DFT results

r2SCAN meta-GGA predicts that Cs3Au3As2 (R-3m) has a unit cell volume (hexagonal axes) of 811.9 Å³ and a number of formula units Z of 3.